* rhombohedral cesium potassium gallium fluoride (Cs2KGa3F12) (space group R-3m): r2SCAN nearest neighbours (Ga–F) 1.82 Å, nearest neighbours (K–F) 2.64 Å, nearest neighbours (Cs–F) 2.96 Å
* hexagonal zirconium cobalt platinum silicide (ZrCo6Pt4Si2) (space group P-6m2): PET-OMat-S (machine-learned potential) formation energy -0.27 eV per atom
* 1L-WTe2/1L-PtS2: r2SCAN+rVV10 with HSE06 band edges electron barrier from the lower sheet into the upper 0.536 eV
* trigonal AlGa2PAs2 (space group P3m1), +0.75% biaxial strain parallel to (0001): evGW0@r2SCAN theoretical band gap 1.86 eV
* Sc3SeS3 (space group I4132): r2SCAN interband ε2 (0.5 eV) 8.2, interband ε2 (0.75 eV) 1.6, interband ε2 (1 eV) 0.67, interband ε2 (1.25 eV) 0.65, interband ε2 (1.5 eV) 0.86, interband ε2 (2 eV) 1.5
* orthorhombic Mg-Au-Zn compound MgAuZn2 (space group Pmmn): r2SCAN permittivity at 633 nm (ε1) -6.8, permittivity at 633 nm (ε2) 27
* monoclinic rubidium lead indium oxide (Rb2PbIn2O6) (space group C2/m): r2SCAN shifted to the HSE06 gap refractive index at 589 nm (perpendicular to the ab plane) 1.88, refractive index at 589 nm (along a) 1.99, refractive index at 589 nm (along b) 1.99
* PbZr3O8 (space group I-42m), electrons: r2SCAN+SOC Seebeck coefficient at 300 K (doping 1e+18 per cm³) -486 μV/K, Seebeck coefficient at 300 K (doping 1e+19 per cm³) -291 μV/K, Seebeck coefficient at 300 K (doping 1e+20 per cm³) -121 μV/K, Seebeck coefficient at 300 K (doping 1e+21 per cm³) -36 μV/K